Calculated properties

Compound; Symmetry; Method; Plasma frequency [eV]; Root-mean-square Fermi velocity [×10⁵ m/s]; Resistivity–mean free path product (ρλ) [×10⁻¹⁶ Ω m²]; Smallest intraband plasma frequency [eV]; Maximum plasma energy ħω_p [eV]; Figure of merit ρλ along the optimal transport axis [×10⁻¹⁶ Ω m²]
La2Pd4Sn3; Cmce; DFT (r2SCAN); 2.79; 4.28; 29.1; 2.30; 3.13; 24.5